Computed values

Ba₃Mg₆Bi₅Sb (Pnma, orthorhombic) by HSE => unit cell volume 1991 Å³, number of atoms in the cell 60, volume per atom 33.19 Å³